Within AM05+SOC, FeSi2 (Fm-3m) is found to have a near-Fermi-level density of states (DOS, window half-width ≈ 0.2 eV) of 0.861 states/eV per atom.